Calculated properties

At the r2SCAN level, CrTi5HfN7 (R3m) shows a unit cell volume (hexagonal axes) of 408.2 Å³ and a number of atoms in the cell of 42.
According to SevenNet-0 (machine-learned potential), CoNi2Al3 (P4/mmm) has a unit cell volume of 71.41 Å³, a number of formula units Z of 1 and a volume per atom of 11.90 Å³.
According to PBE+D3(BJ), Hf5S6Se2Te2 (Cm, no. 8) has a unit cell volume of 719.2 Å³ and a number of atoms in the cell of 30.
According to PBEsol, Ru2O3 (Immm) has a unit cell volume (Z = 2) of 109.3 Å³.
According to PBE, Ag3PSe3 (R3c) has a unit cell volume (hexagonal axes) of 1033 Å³ and a number of atoms in the cell of 42.
According to HSE06, Ge2Si3 (P63/mmc, no. 194) has a unit cell volume of 184.2 Å³ and a number of formula units Z of 2.
At the Stillinger-Weber (force field) level, CdHgS2 (Pmn21, no. 31) shows a unit cell volume (8 atoms) of 199.9 Å³.
At the vdW-DF-cx level, α-NaVO3 shows a unit cell volume of 566.4 Å³ and a number of formula units Z of 8.
At the HSEsol level, KN3H (P1) shows a unit cell volume (40 atoms) of 693.2 Å³.
According to r2SCAN, ScNbO4 (P-4m2, no. 115) has a unit cell volume of 63.36 Å³ and a number of formula units Z of 1.
According to MACE-MPA-0 (machine-learned potential), MgBeSi2As4 (I-4, no. 82) has a unit cell volume (Z = 2) of 348.4 Å³.
At the r2SCAN level, KTi2Ta4Bi2 (I4/mmm, no. 139) shows a unit cell volume (Z = 2) of 390.2 Å³.